Simulation summary

fergusonite NbSmO4; r2SCAN; Sm-projected mean phonon frequency: 142 1/cm; Nb-projected mean phonon frequency: 264 1/cm; O-projected mean phonon frequency: 434 1/cm
Sr3MgIrO6 (strontium magnesium iridium oxide) in R-3c, rhombohedral; r2SCAN; V_zz at the Sr nucleus: 4.14 ×10²¹ V/m²; Sr-site field-gradient asymmetry parameter: 0.17; absolute value of the nuclear quadrupole coupling constant of strontium: 30.5 MHz; Sr NQR frequency ν_NQR (highest line): 5.08 MHz; V_zz at the Mg nucleus: -1.55 ×10²¹ V/m²; Mg-site field-gradient asymmetry parameter: 0.21
TiCu5Au6 intermetallic in Immm, orthorhombic; r2SCAN; average imaginary part of the interband relative permittivity (800–2500 nm): 50
Li4CaW3O12 (lithium calcium tungsten oxide) in P2/c, monoclinic; r2SCAN; average volume per atom: 11.0 A^3/atom
HfScIr2 intermetallic in P42/mmc, tetragonal, uniaxially strained by +2.4% along [100]; r2SCAN (remark: doubtful); energy difference ΔE with respect to the unstrained lattice: -7.615 meV per atom
ordered Hg0.5Cd0.5Te in P-4m2, tetragonal, Fe(Cd); r2SCAN+rVV10 with HSE06 band edges; 0–0 transition energy for electron capture starting from charge state +1: 0.41 eV; E_rel (e⁻ capture at q = +1): 0.12 eV; PL band maximum ħω_max for radiative capture of a CBM electron in charge state +1: 0.29 eV; PL band width W(300 K) for electron capture by the +1 state: 0.19 eV
LiPuClF4 in C2/m; r2SCAN; DOS effective mass m_d* of the conduction band: 26 m0; conduction-band effective DOS at 300 K: 3.4e+21 per cm³; gap to the next-higher conduction band in the same spin channel: 0.05 eV; valence-band hole effective mass: 13 m0; hole DOS mass m_dh: 16 m0; valence-band effective DOS at 300 K: 1.5e+21 per cm³
TiSi2-type Al2Ru, uniaxially strained by +1.2% along [010]; PET-OMat-S+D3(BJ) (machine-learned potential); energy difference ΔE with respect to the unstrained lattice: 1.651 meV per atom; longitudinal stress in uniaxial tension (+) or compression (−): 3.218 GPa
NpIn7 intermetallic in Fm-3m, cubic; r2SCAN; plasma frequency: 5.02 eV; Fermi-surface rms average of v_F: 7.01 ×10⁵ m/s; ρλ: 15.2 ×10⁻¹⁶ Ω m²
Li2Cr2B4O12H3 in P1, triclinic; r2SCAN+U (remark: the magnetic order is undecided); largest site-resolved magnetic moment: 2.35 Bohr magnetons; μ_0M_s: 0.35 T; magnetic energy difference ΔE = E_other − E_FM (lowest-energy other order): 0.0 meV per magnetic atom
C18H32O22Y2 in P-1, triclinic; r2SCAN+rVV10; DOS effective mass m_d* of the conduction band: 7.7 m0; conduction-band effective DOS at 300 K: 5.4e+20 per cm³; ΔE to next CB: 0.17 eV; valence-band hole effective mass: 9.3 m0; hole DOS mass m_dh: 9.2 m0; valence-band effective DOS at 300 K: 7e+20 per cm³
C10H8F3LiN4O in P-1, triclinic; r2SCAN+rVV10; calculated minimum direct band gap: 3.68 eV
Ni5GeB2 in I4/mcm; r2SCAN; absorption cross section per unit volume of a small sphere in water from 400 to 700 nm: 21 μm²/μm³; absorption cross section per unit volume of a small sphere in water from 700 to 1350 nm: 5.2 μm²/μm³
Ni5Ge3 in C2/c; r2SCAN; bulk modulus B: 177 GPa
CsRb2Tl3Cl6 in C2/m; r2SCAN+rVV10; 5p-projected electron count per Cs site in the occupied bands: 6.0; band center ε_5p − E_VBM of occupied Cs states: -6.80 eV; 4p-projected electron count per Rb site in the occupied bands: 6.0; band center ε_4p − E_VBM of occupied Rb states: -9.27 eV; 6s-projected electron count per Tl site in the occupied bands: 1.9; band center ε_6s − E_VBM of occupied Tl states: -3.07 eV
3R-MoTe2; r2SCAN+rVV10 and r2SCAN; electron Fröhlich parameter α_e: 0.065; binding energy of the electron polaron: 2.0 meV; electron effective mass including polaronic renormalisation: 0.56 m0; hole Fröhlich coupling constant: 0.101; h⁺ polaron binding energy: 3.1 meV; polaronic hole mass: 1.4 m0